| crystal | space group | case | theory | pair binding energy (isolated defects minus complex) for Mg_Hf[2-] + Nb_Hf[1+] ⇌ (Mg_Hf–Nb_Hf)[1-] [eV] | pair binding energy (isolated defects minus complex) for Mg_Hf[2-] + Nb_Hf[0] ⇌ (Mg_Hf–Nb_Hf)[2-] [eV] | pair binding energy (isolated defects minus complex) for Mg_Hf[2-] + Nb_Hf[1-] ⇌ (Mg_Hf–Nb_Hf)[3-] [eV] |
|---|---|---|---|---|---|---|
| monoclinic HfO2 | P21/c | Mg on Hf's site next to Nb on Hf's site | r²SCAN | 0.62 | 0.12 | -0.36 |